Computed values

orthorhombic GdPS (Pnma, orthorhombic), at 300 kelvin by r²SCAN → Λ$_{median}$ of heat-carrying phonons 38 nm, median group velocity v$_{g}$ of the heat carriers 2.5 km/s, median heat-carrier lifetime 15 ps
cubic thallium cerium uranium oxide (Tl$_{2}$CeUO$_{6}$) (Fm-3m, cubic) by r²SCAN → calculated bandgap energy 1.56 eV
orthorhombic Sr-Mg-Sn compound SrMgSn$_{6}$ (Amm2, orthorhombic) by r²SCAN → real permittivity ε′ at 633 nm -10, optical dielectric constant (imaginary part, 633 nm) 27
P2/c ScNbO$_{4}$ (010) covered by P6$_{3}$mc CdS (11-20) by r2SCAN+rVV10 → W$_{sep}$ 0.85 J m-2, closest atomic contact across the interface 2.30 Å, potential step due to the interface dipole 0.22 eV
antiperovskite Ca$_{3}$BiN (Pm-3m, cubic) by r²SCAN → Fröhlich α (electrons) 0.619, E$_{b}$ (electron polaron) 23 meV, polaron-renormalized electron effective mass 0.28 mₑ, α$_{h}$ 0.575, polaron binding energy for holes 22 meV, hole effective mass including the polaron correction 0.28 mₑ
tetragonal calcium actinium oxide (CaAc$_{2}$O$_{4}$) (I4/mmm, tetragonal) by HSE → calculated bandgap energy 4.05 eV
orthorhombic barium bismuth indium sulfide (Ba$_{2}$BiInS$_{5}$) (Cmc2$_{1}$, orthorhombic) by r2SCAN+rVV10 → V$_{zz}$ at the Bi nucleus -22.9 ×10²¹ V/m², EFG asymmetry parameter η at the Bi site 0.09, size of the Bi NMR quadrupolar coupling C$_{Q}$ 234 MHz, highest zero-field quadrupole resonance frequency of the Bi nuclei 38.9 MHz, V$_{zz}$ at the In nucleus 8.28 ×10²¹ V/m², EFG asymmetry parameter η at the In site 0.76
tetragonal iron cobalt tin nitride (FeCo$_{2}$SnN) (P4/mmm, tetragonal) by r²SCAN → g(E$_{F}$) 0.27 per eV per atom
orthorhombic Ti-Zn-Sn compound TiZnSn (Amm2, orthorhombic) by r²SCAN → bare plasma frequency ω$_{pl}$ 3.16 eV, RMS Fermi velocity 3.83 ×10⁵ m/s, bulk resistivity × electron mean free path 19.9 ×10⁻¹⁶ Ω m², plasma frequency along the direction where it is lowest 2.56 eV, maximum plasma frequency 3.54 eV, electrical resistivity times electron mean free path (ρ·λ) for transport along the best axis 16.9 ×10⁻¹⁶ Ω m²
orthorhombic Rh-Pt compound Rh$_{4}$Pt$_{3}$ (Imm2, orthorhombic) by r²SCAN → enthalpy of formation -0.02 eV per atom
tetragonal Pd-Ag-Zn compound Pd$_{5}$AgZn$_{4}$ (P4/mmm, tetragonal) by r²SCAN → reflectivity for light of wavelength 450 nm 50 %, reflectivity for light of wavelength 550 nm 57 %, reflectivity for light of wavelength 633 nm 64 %, reflectivity for light of wavelength 650 nm 65 %
cubic Ta-Ni compound TaNi$_{5}$ (F-43m, cubic), uniaxially strained by -2.4% along [111] by PET-MAD-S 1.6 (machine-learned potential) (remark: without LO-TO splitting) → ω$_{max}$(Γ) 468 cm^-1
scheelite-type calcium wolframate, -0.75% biaxial strain parallel to (001) by HSE → calculated bandgap energy 5.71 eV
monoclinic TaTi$_{2}$S$_{2}$Se$_{4}$ (Cm, monoclinic), (001) in-plane biaxial strain of -1.5%, no out-of-plane cell relaxation by LDA → calculated bandgap energy 0.00 eV
trigonal caesium gadolinium sulfate (P-3, trigonal) by r²SCAN → opposite-spin valence band edge below the VBM 0.00 eV, opposite-spin conduction band edge above the CBM 1.43 eV
rhombohedral lanthanum titanium telluride (La$_{2}$TiTe) (R-3m, rhombohedral) by v2-sregTM (remark: not the ground state) → net magnetic moment μ 0.53 μB per atom